{"formula": "Ca1 O4 W1", "sg": "I4_1/a", "xc": "r²SCAN", "ε∞ (isotropic average)": 3.605, "n_avg (long-wavelength limit, mean over directions)": 1.899, "Δn (ne − no)": 0.012, "lab value": "electronic permittivity = 3.75 (scheelite, along c), refractive index = 1.91 (at 400 nm), size of the birefringence = 0.017 (scheelite, at 589 nm)"}
{"formula": "As1 K3 Na6 P2", "sg": "Immm", "xc": "GGA-PBEsol", "remark": "doubtful", "ε∞ (isotropic average)": 7.426, "n_avg (long-wavelength limit, mean over directions)": 2.725}
{"formula": "In1 La1 Te2", "sg": "R3m", "case": "+1% [11-20] uniaxial strain", "xc": "GGA-PBEsol", "remark": "doubtful", "ε∞ (isotropic average)": 12.23, "n_avg (long-wavelength limit, mean over directions)": 3.497}
{"formula": "Cs2 I2 K1 Na1 O1", "sg": "Immm", "case": "-1.2% (001) biaxial strain", "xc": "N12", "ε∞ (isotropic average)": 3.136, "n_avg (long-wavelength limit, mean over directions)": 1.771}
{"formula": "Li3HF2", "sg": "C2/c", "xc": "GGA-PBEsol", "ε∞ (isotropic average)": 2.492, "n_avg (long-wavelength limit, mean over directions)": 1.579}
{"formula": "RbLiHgTe2", "sg": "I-4m2", "xc": "GGA-PBEsol", "remark": "doubtful", "ε∞ (isotropic average)": 8.297, "n_avg (long-wavelength limit, mean over directions)": 2.881}
{"formula": "Cd2MgZn3Te6", "sg": "P1", "xc": "GGA-PBEsol", "remark": "doubtful", "ε∞ (isotropic average)": 8.356, "n_avg (long-wavelength limit, mean over directions)": 2.891}
{"formula": "rutile HfO2", "xc": "GGA-PBEsol", "ε∞ (isotropic average)": 4.723, "n_avg (long-wavelength limit, mean over directions)": 2.173, "Δn (ne − no)": 0.134, "lab value": "HfO2 (phase not stated): electronic permittivity = 4 (refractive index squared), refractive index = 1.95 (infrared)"}
{"formula": "Ca1 Ge1 H1 In1", "sg": "P3m1", "xc": "GGA-PBEsol", "remark": "doubtful", "ε∞ (isotropic average)": 17.47, "n_avg (long-wavelength limit, mean over directions)": 4.179}
{"formula": "Ba1 Cu2 Se2", "sg": "I4_1/amd", "xc": "GGA-PBEsol", "ε∞ (isotropic average)": 6.573, "n_avg (long-wavelength limit, mean over directions)": 2.564}
{"formula": "F3 Na3 O3 W1", "sg": "R3", "case": "+1.2% [0001] uniaxial strain", "xc": "SOGGA11", "ε∞ (isotropic average)": 2.254, "n_avg (long-wavelength limit, mean over directions)": 1.501, "Δn (ne − no)": -0.070}
{"formula": "CsRbCaCl2Br2", "sg": "I4mm", "xc": "DFT-LDA", "ε∞ (isotropic average)": 2.762, "n_avg (long-wavelength limit, mean over directions)": 1.662, "Δn (ne − no)": 0.013}
{"formula": "Mg1 S6 V2", "sg": "C2/m", "xc": "r²SCAN", "remark": "doubtful", "ε∞ (isotropic average)": 9.058, "n_avg (long-wavelength limit, mean over directions)": 3.010}
{"formula": "YGaO2Se", "sg": "P4mm", "xc": "GGA-PBEsol", "remark": "doubtful", "ε∞ (isotropic average)": 5.691, "n_avg (long-wavelength limit, mean over directions)": 2.386}